First-principles data

We ran r²SCAN on BeMn in Pm-3m, cubic and found that its max. atomic moment is 2.79 Bohr magnetons, its magnetization is 1.59 T, its spin polarization ratio at the Fermi energy (absolute value) is 53 % and its min(E_non-FM) − EFM is 53 meV per magnetic atom.
We ran r²SCAN+rVV10 on Ga2Sc5Sb in I4/mcm, tetragonal and found that its max. atomic moment is 0.30 Bohr magnetons, its magnetization is 0.14 T, its spin polarization ratio at the Fermi energy (absolute value) is 69 % and its min(E_non-FM) − EFM is 9 meV per magnetic atom.